DFT results

Compound; Symmetry; Case; Theory; Result
Mg4HgSeTe4; Imm2, #44; -; r²SCAN; volume 33 Å^3/atom
IrNi2Zn4 intermetallic; I4/mmm, #139; manganese atom occupying an iridium lattice site, on 1 of 4 sublattice sites; r²SCAN; "D(E) averaged from about 0.4 eV below to about 0.4 eV above E_F 0.387 states/eV per atom; spin polarization near the Fermi level -12.13 %; total magnetic moment per cell 3.584 μB; largest atomic spin magnetic moment 3.474 μB"
YFe3 intermetallic; R-3m, #166; -; r²SCAN; "smallest iron–iron separation d_min 2.45 Å; shortest Y–Fe distance 3.00 Å"
BaV2O5(SeO3); Pnma; -; r²SCAN; electron effective mass 2.60 mₑ
Hf(CN2)2; Pbcn, #60; -; HSE06; "calculated minimum vertical gap between the valence and conduction bands 3.86 eV; calculated energy gap including spin-orbit interaction 3.86 eV; calculated minimum direct band gap with spin-orbit coupling 3.86 eV"
Ta5Al3 intermetallic; Cmmm, #65; -; r²SCAN; enthalpy of formation -0.2 eV atom⁻¹
VW3Mo8 intermetallic; Immm, #71; -; r²SCAN; "imaginary part of the interband dielectric function at 3 eV 24; imaginary part of the interband dielectric function at 5 eV 24"
Mo3S4; P-1; (010) surface, ending in S over 2 Mo and S; r²SCAN; work function 5.0 eV